Simulation summary

Mn4Co5 in I4/mmm, #139 / GAM / volume of the conventional unit cell (Z = 2): 227.6 Å³
BeMn2Se2Te in P3m1, #156 / MACE-MPA-0 (machine-learned potential) (remark: not the ground state) / volume of the conventional unit cell (6 atoms): 151.8 Å³
PdCrO4 in I4_1md, #109 / r²SCAN / volume of the conventional unit cell (24 atoms): 239.8 Å³
LaPdGa in P-6m2, #187 / GGA-PBEsol / volume of the conventional unit cell: 66.02 Å³ / number of atoms in the cell: 3
ordered CaLaAl0.5Ga0.5S4 in Pm, #6 / SevenNet-l3i5 (machine-learned potential) / volume of the conventional unit cell (14 atoms): 333.4 Å³
Na4Y2ScInSe8 in C2/m, #12 / PET-OMat-S (machine-learned potential) / volume of the conventional unit cell: 806.8 Å³ / number of atoms in the cell: 32
KAlSiO4 in I-4, #82 / r2SCAN+D3(BJ)-ATM / volume of the conventional unit cell: 212.8 Å³ / number of atoms in the cell: 14
BiIn31Te32S16 in Cm, #8 / HSEsol / volume of the conventional unit cell: 5190 Å³ / number of atoms in the cell: 160 / volume per atom: 32.44 Å³
SnSiGe2 in R3m, #160 / GAM / volume of the conventional unit cell (hexagonal axes): 319.0 Å³ / number of formula units Z: 3
Y2ZnGeN4 in I-4, #82 / AM05 / volume of the conventional unit cell (Z = 2): 230.8 Å³ / volume per atom: 14.42 Å³
La2YO4 in Fd-3m, #227 / r²SCAN / volume of the conventional unit cell (Z = 8): 1009 Å³ / volume per atom: 18.01 Å³
Mg2InSbO6 in R3, #146 / LDA / volume of the conventional unit cell (hexagonal axes): 328.7 Å³ / number of atoms in the cell: 30
CsYIn2Cl6 in R3, #146 / vdW-DF-cx (remark: doubtful: it relaxed to a cell whose proportions differ from the given one's by over 8%) / volume of the conventional unit cell (hexagonal axes, Z = 3): 1016 Å³ / volume per atom: 33.86 Å³
HfPdAu in I4mm / r2SCAN+rVV10 / volume of the conventional unit cell: 103.9 Å³ / number of formula units Z: 2
RuNiSi2 in P4/mmm, #123 / r²SCAN / volume of the conventional unit cell: 46.76 Å³ / number of atoms in the cell: 4
Ti6Fe16Sn7 in Fm-3m / GGA-PBE / volume of the conventional unit cell: 1865 Å³ / number of atoms in the cell: 116
Dy6NiSi2Se14 in P3, #143 / GGA-PBE / volume of the conventional unit cell (23 atoms): 548.8 Å³
PtAl3 in Cmcm, #63 / LDA / volume of the conventional unit cell (Z = 4): 234.9 Å³
Co3WN4 in Pmn2_1, #31 / r²SCAN / volume of the conventional unit cell (Z = 2): 184.5 Å³
MgFe5O9 in P2_1/c, #14 / r2SCAN+U / volume of the conventional unit cell (Z = 4): 605.4 Å³ / volume per atom: 10.09 Å³
WRu3 in Pm-3m, #221 / SCAN / volume of the conventional unit cell: 55.67 Å³ / number of atoms in the cell: 4 / volume per atom: 13.92 Å³
Ni4GeB in C2/c, #15 / r²SCAN / volume of the conventional unit cell (Z = 4): 246.7 Å³ / volume per atom: 10.28 Å³
MgH2 in Fm-3m / PET-OMat-S (machine-learned potential) / volume of the conventional unit cell: 105.7 Å³ / number of atoms in the cell: 12
AlOCl in Pmmn / vdW-DF2 / volume of the conventional unit cell (6 atoms): 94.56 Å³